DFT (LDA) predicts that F substituting for O (site 1 of 3) in SrCaAl4O8 in Imm2 (1 in 24) has a theoretical widest gap near the Fermi level of 3.947 eV and a theoretical gap between filled and empty levels of 0.000 eV.
DFT (r2SCAN) gives hafnium at the zirconium position in triclinic ZrSrP2O8 in No. 2 (1 of 4 replaced) a theoretical widest gap near the Fermi level of 4.921 eV and a theoretical gap between filled and empty levels of 4.921 eV.